First-principles data

Calculations on CsHoS2 (space group P6_3/mmc) with r²SCAN+rVV10 yield a Bader partial charge averaged over Cs sites of 0.78 e, a Bader partial charge averaged over Ho sites of 1.98 e and a Bader partial charge averaged over S sites of -1.38 e.
Calculations on CsCr(CO3)2 (space group R-3) (600 K) with r²SCAN+U yield an a-axis phonon thermal conductivity κ_ph of 2.2 W/(m K), a lattice thermal conductivity along the b axis of 2.2 W/(m K) and a κ_L along c of 0.81 W/(m K).
Calculations on BiFePaO5 (space group C2/c) with r²SCAN+U yield an electron density-of-states effective mass of 4.5 m0, a N_C (300 K) of 2.4e+20 per cm³, a spacing of the two lowest conduction bands in the spin channel of the CBM of 0.12 eV, a hole mass of 11 m0, a hole DOS mass m_dh of 9.8 m0 and a N_V (300 K) of 7.7e+20 per cm³.
Calculations on Fe2GaV (space group Fm-3m) ((001) in-plane biaxial strain of -2.25%) with r²SCAN+SOC yield an average DOS within approximately ±0.2 eV of the Fermi level of 0.054 states/eV per atom, an E_strain of 17.20 meV per atom and an average in-plane normal stress (+ tensile, − compressive) of -10.99 GPa.
Calculations on La3Gd5O12 (space group I2_12_12_1) with r²SCAN yield a bulk modulus B_0 of 133 GPa.
With r²SCAN+rVV10, for the best-conducting or the mean polarisation, we obtain for La3GaO (space group Pm-3m) (remark: above a zero of ε1 at 1.09 eV that is too damped to count) a ħω_p of the lowest plasmon (most conductive polarisation or polarisation average) of 8.39 eV.
Calculations on Mg5RhAu2In2 (space group P4/mbm) with r²SCAN yield a worst-axis ρ_0λ of 14.0 ×10⁻¹⁶ Ω m².
Calculations on CuZnGaSe3 (space group Cm) (300 K) with r²SCAN yield a 100 × F_cubic/F_harmonic at classical thermal displacements of 21, a % of heat-carrying phonon scattering from 4ph processes of 13 and a percentage of κ_lat carried by phonon coherences of 1.
With HSE06+BSE, we obtain for Li2ScBS4 (space group I-4) a binding energy of the first direct exciton of 0.744 eV, an energy of the lowest optically active exciton of 3.076 eV and a refractive index n at 589 nm with electron-hole interaction of 2.438.
Calculations on Rb3Tl3CrBr8 (space group C2/m) with r²SCAN+U+rVV10 yield an energy above the convex hull of 59 meV per atom, a volumetric mass density of 4.45 g/cm3 and a formation energy E_f calculated with spin–orbit coupling (SOC) of -1.285 eV atom⁻¹.
Calculations on Zn14FeS6Se9 (space group P1) with PBEsol+DMFT yield a largest screened d-shell local moment in the paramagnetic phase of 3.844 Bohr magnetons and a max. instantaneous d moment of 3.869 Bohr magnetons.
Calculations on CsYbS2 (space group R-3m) with r²SCAN+rVV10 yield an average self-force constant of Cs of 37 N/m, an average self-force constant of Yb of 126 N/m and an average self-force constant of S of 88 N/m.
With LAK, we obtain for ScZr3P2 (space group I4mm) (remark: doubtful: it includes the strain energy of another functional's geometry) an enthalpy of formation of -1.0 eV atom⁻¹.
Calculations on VCrFeSi (space group F-43m) with r²SCAN yield an imaginary part of the interband dielectric function at 0.5 eV of 18, an imaginary part of the interband dielectric function at 0.75 eV of 26, an imaginary part of the interband dielectric function at 1 eV of 16, an imaginary part of the interband dielectric function at 1.25 eV of 21, an imaginary part of the interband dielectric function at 1.5 eV of 21 and an imaginary part of the interband dielectric function at 2 eV of 29.
Calculations on Zr5Fe2Bi (space group I4/mcm) with r²SCAN yield a principal component of the electric field gradient at the iron site of 4.33 ×10²¹ V/m², an EFG asymmetry (Fe) of 0.21, a principal component of the electric field gradient at the bismuth site of 12.3 ×10²¹ V/m², an EFG asymmetry (Bi) of 0.09, a Bi quadrupolar coupling magnitude of 125 MHz and a highest nuclear quadrupole resonance frequency of bismuth of 20.9 MHz.
Calculations on vanadium at the germanium position in Ni2GeO4 (space group Fd-3m) (on 1 of 4 sublattice sites) with r²SCAN (remark: doubtful) yield a net spin magnetisation per cell of 17 Bohr magnetons.